DFT results

We ran PBEsol+DMFT on Al$_{4}$NiPtRh$_{2}$ (R$\bar{3}$m) (+4.5% [1$\bar{1}$00]/[0001] shear strain) and found that its Sommerfeld coefficient γ is 10.120 mJ/(mol K²).
When AgCo$_{2}$Ge$_{4}$ (R$\bar{3}$m) is calculated with PBEsol+DMFT, the Sommerfeld coefficient γ is 8.316 mJ/(mol K²).
When WZrNb (Imma) is calculated with PBEsol+DMFT, the Sommerfeld coefficient γ is 5.766 mJ/(mol K²).
We ran PBEsol+DMFT on GaCuTi$_{4}$N$_{2}$ (P$\bar{6}$m2) and found that its Sommerfeld coefficient γ is 13.896 mJ/(mol K²).
When a (010)-oriented surface of CrCoP$_{2}$ (P2$_{1}$/m) (film 7.7 angstroms in thickness) is calculated with PBEsol+DMFT, the Sommerfeld coefficient γ is 22.788 mJ/(mol K²).
When CuTiSb (I4/mmm) is calculated with PBEsol+DMFT, the Sommerfeld coefficient γ is 4.605 mJ/(mol K²).
We ran PBEsol+DMFT on Zn$_{2}$TiMg (Fm$\bar{3}$m) and found that its Sommerfeld coefficient γ is 5.180 mJ/(mol K²).
We ran PBEsol+DMFT on NiIr$_{3}$Co (Cm) and found that its Sommerfeld coefficient γ is 22.995 mJ/(mol K²).
When V2WGe2Si4 (C222) is calculated with PBEsol+DMFT, the Sommerfeld coefficient γ is 11.169 mJ/(mol K²).
We ran PBEsol+DMFT on Al$_{3}$Ni$_{2}$Ir$_{3}$Ti$_{2}$ (P4mm) and found that its Sommerfeld coefficient γ is 19.73 mJ/(mol K²).
When the (110) surface of HfPdZn2 (F-43m) (4.4 Å film) is calculated with PBEsol+DMFT, the Sommerfeld coefficient γ is 7.984 mJ/(mol K²).
When Zr$_{6}$MoTi$_{2}$N$_{3}$ (C2/m) is calculated with PBEsol+DMFT, the Sommerfeld coefficient γ is 28.79 mJ/(mol K²).